r2SCAN meta-GGA predicts that the (101) facet of Al2 Cu1 N4 P1 (I-42m, #121) has a surface ionization energy of 4.73 eV.
r2SCAN+rVV10 gives Ni3 Sb4 Zr3 (I-43d, #220) a bulk modulus of 133 GPa.
r2SCAN meta-GGA predicts that titanite-type CaGe2O5 (C2/c, #15) has an energy above hull of 0.0 meV/atom, a cohesive energy of 5.29 eV/atom and a density of 4.83 g/cm³. As measured, CaGe2O5 (phase not stated) has a density of 4.86 g/cm³.
HSE06 hybrid DFT predicts that Al1 Mn3 Te6 (Pm, #6) has a computed gap of one spin of 1.52 eV.